Simulation summary

compound  symmetry  method  real part of the dielectric function at 633 nm  imaginary part of the dielectric function at 633 nm
Sr3Ag2Bi4  C2/m  r2SCAN+rVV10  6.0  11
InTiSe2  R3m  r²SCAN  1.4  7.3
La2Ir4SnSi3  P-4m2  r²SCAN  0.78  15
BaMg4Zn4  P42/nmc  r²SCAN  -9.9  19